Calculated properties

Task: estimate the vdW-DF3-opt1 result for NbRh2Al in No. 225.
Answer: conventional cell volume (Z = 4) 237.2 Å³ and volume per atom 14.82 Å³